[DFT (r2SCAN)] EuPdSn (Pnma): convex hull distance ΔE_hull = 0.0 meV per atom, energy of cohesion = 4.04 eV/atom, N(EF) = 0.66 per eV per atom, γ_band = 4.65 mJ/(mol K²), density = 8.81 g/cm^3, ΔHf (incl. SOC) = -0.861 eV/atom
[DFT (r2SCAN)] Cu6Pt6Y (Immm): convex hull distance ΔE_hull = 48 meV per atom, energy of cohesion = 5.13 eV/atom, N(EF) = 0.32 per eV per atom, γ_band = 9.8 mJ/(mol K²), density = 14.57 g/cm^3, ΔHf (incl. SOC) = -0.373 eV/atom
[PBEsol+DMFT] Ta5CoRu5Pt (Imm2): electronic specific-heat coefficient γ = 29.48 mJ/(mol K²)
[DFT (r2SCAN)] Dy2Al3Ge4 (Cmce): convex hull distance ΔE_hull = 55 meV per atom, N(EF) = 0.23 per eV per atom, γ_band = 4.86 mJ/(mol K²), density = 6.73 g/cm^3
[PBEsol+DMFT] Co2P2Zr (Fmmm): electronic specific-heat coefficient γ = 20.690 mJ/(mol K²)
[DFT (r2SCAN)] N6TaTi5 (C2/m): convex hull distance ΔE_hull = 39 meV per atom, energy of cohesion = 6.82 eV/atom, N(EF) = 0.43 per eV per atom, γ_band = 12.1 mJ/(mol K²), density = 7.20 g/cm^3, ΔHf (incl. SOC) = -1.805 eV/atom
[DFT (r2SCAN)] B-O5Ta2: heat capacity at constant volume (50 K) = 18.9 J/(mol K), heat capacity at constant volume (100 K) = 51.8 J/(mol K), heat capacity at constant volume (200 K) = 102.2 J/(mol K), heat capacity at constant volume (298 K) = 129.5 J/(mol K), heat capacity at constant volume (600 K) = 159.6 J/(mol K), heat capacity at constant volume (1000 K) = 168.7 J/(mol K); vs experimental value: O5Ta2 (phase not stated): heat capacity 135 J/(mol K) (300 K, crystalline material)
[r²SCAN+rVV10] KTl2RuBr8 (P2/m): convex hull distance ΔE_hull = 70 meV per atom, energy of cohesion = 2.80 eV/atom, N(EF) = 0.58 per eV per atom, γ_band = 16.4 mJ/(mol K²), density = 5.37 g/cm^3, ΔHf (incl. SOC) = -0.770 eV/atom
[DFT (r2SCAN)] MnRu5Si4 (P4/mmm): convex hull distance ΔE_hull = 36 meV per atom, energy of cohesion = 5.93 eV/atom, N(EF) = 0.28 per eV per atom, γ_band = 6.7 mJ/(mol K²), density = 8.87 g/cm^3
[DFT (r2SCAN)] LaYNiRh (Amm2): convex hull distance ΔE_hull = 41 meV per atom, energy of cohesion = 5.09 eV/atom, N(EF) = 0.58 per eV per atom, γ_band = 5.52 mJ/(mol K²), density = 7.40 g/cm^3
[DFT (r2SCAN)] MgPdTiZn (F-43m): convex hull distance ΔE_hull = 84 meV per atom, energy of cohesion = 3.40 eV/atom, N(EF) = 0.59 per eV per atom, γ_band = 5.60 mJ/(mol K²), density = 6.47 g/cm^3
[DFT (PBEsol)] K2Te5 (C2/m): lowest optical phonon frequency at Γ (imaginary shown as negative) = 41.90 cm-1, coefficient of linear expansion at 300 K averaged over the three principal axes = 25.71 ×10⁻⁶ K⁻¹, Grüneisen γ(300 K) = 1.341, isobaric heat capacity at 300 K = 177.31 J/(mol K), third-law entropy at 298.15 K = 354.13 J/(mol K)